Computed values

HSE06 gives Ba4Bi2O [I4mm] a lattice thermal conductivity κa at 300 K (Boltzmann transport, HSE06 hybrid functional) of 1.46 W/m-K, a lattice contribution to the thermal conductivity along b at 300 K (Boltzmann transport, HSE06 hybrid functional) of 1.46 W/m-K, a phonon thermal conductivity along c at 300 K from Boltzmann transport calculations with the HSE06 hybrid functional of 0.68 W/m-K, a phonon mean free path at 50% cumulative lattice thermal conductivity at 300 K (BTE, HSE06) of 13.6 nm, a direction-averaged LTC in the isotopically pure limit at 300 K (phonon BTE at the HSE06 level) of 1.20 W/m-K and a four-phonon scattering fraction for heat-carrying phonons at 300 K (BTE, HSE06) of 14.0 %.
HSE06 predicts that ordered Mg0.75Zn0.25S [P-43m] has a lattice thermal conductivity κa at 300 K (Boltzmann transport, HSE06 hybrid functional) of 17.82 W/m-K, a lattice contribution to the thermal conductivity along b at 300 K (Boltzmann transport, HSE06 hybrid functional) of 17.82 W/m-K, a phonon thermal conductivity along c at 300 K from Boltzmann transport calculations with the HSE06 hybrid functional of 17.82 W/m-K, a phonon mean free path at 50% cumulative lattice thermal conductivity at 300 K (BTE, HSE06) of 73.8 nm, a direction-averaged LTC in the isotopically pure limit at 300 K (phonon BTE at the HSE06 level) of 18.78 W/m-K and a four-phonon scattering fraction for heat-carrying phonons at 300 K (BTE, HSE06) of 8.9 %.
HSE06 gives wurtzite-derived Mg2PN3 a lattice thermal conductivity κa at 300 K (Boltzmann transport, HSE06 hybrid functional) of 23.51 W/m-K, a lattice contribution to the thermal conductivity along b at 300 K (Boltzmann transport, HSE06 hybrid functional) of 29.48 W/m-K, a phonon thermal conductivity along c at 300 K from Boltzmann transport calculations with the HSE06 hybrid functional of 32.97 W/m-K, a phonon mean free path at 50% cumulative lattice thermal conductivity at 300 K (BTE, HSE06) of 106.0 nm, a direction-averaged LTC in the isotopically pure limit at 300 K (phonon BTE at the HSE06 level) of 29.39 W/m-K and a four-phonon scattering fraction for heat-carrying phonons at 300 K (BTE, HSE06) of 5.7 %.
HSE06 predicts that Tb2O3 [C2/m] has a lattice thermal conductivity κa at 300 K (Boltzmann transport, HSE06 hybrid functional) of 3.31 W/m-K, a lattice contribution to the thermal conductivity along b at 300 K (Boltzmann transport, HSE06 hybrid functional) of 4.01 W/m-K, a phonon thermal conductivity along c at 300 K from Boltzmann transport calculations with the HSE06 hybrid functional of 2.93 W/m-K, a phonon mean free path at 50% cumulative lattice thermal conductivity at 300 K (BTE, HSE06) of 26.9 nm, a direction-averaged LTC in the isotopically pure limit at 300 K (phonon BTE at the HSE06 level) of 3.43 W/m-K and a four-phonon scattering fraction for heat-carrying phonons at 300 K (BTE, HSE06) of 12.6 %.